Computed values

Formula; Symmetry; Case; Functional; Result
double perovskite Sr2NdBiO6(001); -; terminated by 2 O, with NdBi beneath and, on the other side, O-terminated, with 2 Sr beneath; DFT (r2SCAN); "mean surface energy 1.04 J/m²; filled surface states above valence top 0.36 eV; empty surface states below conduction bottom 0.62 eV; mean tensile surface stress averaged over directions 0.5 N/m"
Zn4Te3Se(110); P-43m; Zn2TeSe-terminated, with Zn2Te2 beneath and, on the other side, Zn2Te2-terminated, with Zn2TeSe beneath; r2SCAN+rVV10; "mean surface energy 0.44 J/m²; mean tensile surface stress averaged over directions 0.3 N/m"
La2MgCo(100); C2/m; terminated by half a plane of Mg, with Mg beneath and, on the other side, terminated by half a plane of Mg, with La beneath; DFT (r2SCAN); "mean surface energy 0.77 J/m²; mean tensile surface stress averaged over directions 0.0 N/m"
SrMg11Ag(001); C2/m; SrMg2-terminated, with 2 Mg beneath and, on the other side, terminated by 2 Mg, with 2 Mg and MgAg beneath; DFT (r2SCAN); "mean surface energy 0.78 J/m²; mean tensile surface stress averaged over directions 0.6 N/m"
La3NbO7(110); Cmcm; terminated by half a plane of O, with O beneath and, on the other side, terminated by half a plane of O, with 3 O beneath; DFT (r2SCAN); "mean surface energy 0.86 J/m²; filled surface states above valence top 0.29 eV; mean tensile surface stress averaged over directions 1.3 N/m"
Cu2ZnO4(311); Fd-3m; terminated by 3 O, with O beneath and, on the other side, Cu-terminated, with 3 O beneath; DFT (r2SCAN); "mean surface energy 1.39 J/m²; mean tensile surface stress averaged over directions 2.1 N/m"
Mn5Si3-type Ti5Si3(0001); -; Ti3Si3-terminated, with 2 Ti beneath and, on the other side, terminated by 2 Ti, with Ti3Si3 beneath; DFT (r2SCAN); "mean surface energy 2.15 J/m²; mean tensile surface stress averaged over directions 1.6 N/m"
MgIrPdSn; F-43m; (111) surface, ending in Pd over Sn and, on the other side, ending in Mg over Ir; DFT (r2SCAN); "mean surface energy 1.11 J/m²; mean tensile surface stress averaged over directions 2.0 N/m"
CaLaBiFeO6; Pc; (10-1) surface, ending in O over O, O and LaBiFe and, on the other side, ending in O over O, O and Ca; DFT (r2SCAN); "mean surface energy 0.72 J/m²; mean tensile surface stress averaged over directions 1.5 N/m"
Y8Ge3AsTe4(10-11); R-3m; terminated by 2 Y, with Ge2Te2 beneath and, on the other side, terminated by 2 Y, with GeAsTe2 beneath; r2SCAN+rVV10; "mean surface energy 1.49 J/m²; mean tensile surface stress averaged over directions -0.3 N/m"
AgAlSiSe4(110); I-4; terminated by half a plane of Se, with Al beneath and, on the other side, terminated by half a plane of Se, with AgSiSe2 beneath; r2SCAN+rVV10; "mean surface energy 0.82 J/m²; mean tensile surface stress averaged over directions 0.8 N/m"
C14 Laves phase Mg2Cu3Si(0001); -; terminated by half a plane of Mg, with Si beneath and, on the other side, terminated by half a plane of Mg, with 3 Cu beneath; DFT (r2SCAN); "mean surface energy 1.51 J/m²; mean tensile surface stress averaged over directions 1.1 N/m"
Cs2Al2As2O7; Imm2; (010) surface, ending in half a plane of Cs2O over AlO; DFT (r2SCAN); "mean surface energy 0.79 J/m²; filled surface states above valence top 1.17 eV; empty surface states below conduction bottom 0.56 eV; mean tensile surface stress averaged over directions 0.0 N/m"
BaSrTeSe(10-11); R3m; terminated by half a plane of Ba, with Se beneath and, on the other side, terminated by half a plane of Ba, with Te beneath; r2SCAN+rVV10; "mean surface energy 0.71 J/m²; mean tensile surface stress averaged over directions 0.1 N/m"